Simulation summary

## V₄Pd₂C₃ (R-3m), (0001)-oriented surface
the study of adsorption in the RPA (on RPBE's orbitals and structures) results
E_top − E_other for CO (RPA, most favorable other site): -0.09 eV